Q: What does r²SCAN give for ilmenite-type CuO3V [R-3]?
A: The slope of the VB edge energy vs. temperature at T = 300 K in a fixed cell is 0.13 meV/K, the ZPR_v at fixed lattice constants is 57 meV and the fixed-lattice ΔE_VBM(300 K) is 80 meV.